DFT results

According to PBEsol, Ca3Sr2La (P4/mmm, tetragonal) has a unit cell volume of 256.9 Å³ and a number of atoms in the cell of 6.
At the PBEsol level, Mo2RuSiN2 (P4mm, tetragonal) shows a unit cell volume (6 atoms) of 67.20 Å³.
At the PBE+D3(BJ) level, α-cristobalite germanium dioxide (P41212, tetragonal) shows a unit cell volume (Z = 4) of 175.2 Å³.
At the r2SCAN level, K3BaSi8 (P6/mmm) shows a unit cell volume of 299.0 Å³ and a number of formula units Z of 1.
According to PBEsol, TaNbS8 (P422) has a unit cell volume of 181.6 Å³ and a number of formula units Z of 1.
According to r2SCAN+rVV10, Ag3SbSe3 (R3c, rhombohedral) has a unit cell volume (hexagonal axes) of 1010 Å³ and a number of formula units Z of 6.
At the r2SCAN level, InBi2S4 (Pbam, orthorhombic) shows a unit cell volume of 346.5 Å³, a number of formula units Z of 2 and a volume per atom of 24.75 Å³.
At the HSEsol level, Sr2P2Se6 (P21/c, monoclinic) shows a unit cell volume of 524.6 Å³ and a number of atoms in the cell of 20.
At the HSE06 level, Cu2TlCsGe2Se6 (P4cc, tetragonal) shows a unit cell volume (Z = 4) of 1441 Å³ and a volume per atom of 30.02 Å³.
At the SevenNet-l3i5 (machine-learned potential) level, Ti2CoAl2 (I4mm) (remark: doubtful: it relaxed to a cell whose proportions differ from the given one's by over 8%) shows a unit cell volume (10 atoms) of 146.1 Å³.
According to r2SCAN, germanium (Cmcm, orthorhombic) has a unit cell volume (24 atoms) of 591.3 Å³ and a volume per atom of 24.64 Å³.
At the LDA level, orthorhombic ZnSb (Pbca) shows a unit cell volume of 367.8 Å³ and a number of formula units Z of 8.
According to r2SCAN, CuMg2As2 (P3m1, trigonal) has a unit cell volume of 95.25 Å³ and a number of atoms in the cell of 5.
According to optB88-vdW, HgBaSb2 (P4/nmm, tetragonal) has a unit cell volume of 267.6 Å³ and a number of atoms in the cell of 8.
At the r2SCAN level, Ir5Fe (Cmmm, orthorhombic) shows a unit cell volume of 167.2 Å³ and a number of formula units Z of 2.
At the PBEsol level, SnNb2O6 (C2/c) shows a unit cell volume (Z = 4) of 463.7 Å³.
At the SevenNet-0 (machine-learned potential) level, Al5Cu4Ni3 (Cmm2, orthorhombic) (remark: doubtful: it relaxed to a cell whose proportions differ from the given one's by over 8%) shows a unit cell volume (24 atoms) of 317.5 Å³.
At the PBEsol level, aluminum phosphate (Cmmm, orthorhombic) shows a unit cell volume of 96.65 Å³ and a number of atoms in the cell of 12.
At the r2SCAN+SOC level, MoZr3C4 (I4/mmm, tetragonal) shows a unit cell volume of 196.2 Å³, a number of formula units Z of 2 and a volume per atom of 12.26 Å³.
According to r2SCAN+U, TlFe2F7 (P4/mbm) has a unit cell volume (Z = 2) of 294.6 Å³.
At the PBEsol level, MgSrO4 (P21/c, monoclinic) shows a unit cell volume (Z = 2) of 142.8 Å³.
According to PBEsol, Pd4InGa3Sn4 (P-43m) has a unit cell volume of 243.1 Å³ and a number of atoms in the cell of 12.
According to PET-OMAD-S (machine-learned potential), Hg4CdSe5 (I-4m2, tetragonal) has a unit cell volume of 573.7 Å³ and a number of formula units Z of 2.
At the r2SCAN+rVV10 level, Ac4As3 (I-43d) shows a unit cell volume of 878.6 Å³ and a number of formula units Z of 4.